Q: What does r2SCAN+rVV10 give for EuFr2Cl4 (No. 139)?
A: The mean electron mass is 0.40 electron masses.

Q: What does r2SCAN+rVV10 with HSE06 band edges give for Pm-3m LuMg(110) on R-3c Al6Ge5(10-11) (remark: this method failed a lab check: a barrier's change between two metals on one substrate)?
A: The electron barrier is 0.436 eV and the hole barrier is 0.371 eV.

Q: What does r2SCAN+rVV10 give for La3SbI3 (No. 214)?
A: The elastic constant (C11) is 81.0 GPa, the elastic constant (C12) is 8.1 GPa and the elastic constant (C44) is 7.4 GPa.

Q: What does r²SCAN give for WAlSi (P3212)?
A: The field gradient Vzz (W) is -13.3 ×10²¹ V/m², the field gradient's asymmetry (W) is 0.00, the field gradient Vzz (Al) is -2.26 ×10²¹ V/m², the field gradient's asymmetry (Al) is 0.12, the quadrupole coupling size (Al) is 8.01 MHz and the highest NQR line (Al) is 2.40 MHz.

Task: estimate the PBEsol + spin-orbit coupling result for TaPt2 (Cmcm).
Answer: electron phonon coupling lambda 0.38, three lowest branches share of lambda 40 %, superconducting temperature 0.10 K, superconducting temperature anisotropic 0.11 K, superconducting temperature by McMillan's formula 0.13 K and superconducting temperature by Allen and Dynes formula 0.13 K

Task: estimate the r2SCAN+rVV10 result for Sn2SeS3 (No. 166).
Answer: electron density of states mass 0.66 m_e, effective density of conduction states at 300 K 1.3e+19 per cm³, distance to the next conduction band 0.00 eV, hole mass 1.1 m_e, hole density of states mass 5.2 m_e and effective density of valence states at 300 K 3e+20 per cm³

Q: What does r²SCAN give for Mn2SiS4 olivine?
A: The elastic constant (C44) is 29.7 GPa, the elastic constant (C55) is 27.7 GPa and the elastic constant (C66) is 29.4 GPa.

Q: What does GGA-PBEsol give for Ga4CuIr (No. 97)?
A: The energy of formation is -0.25 eV per atom.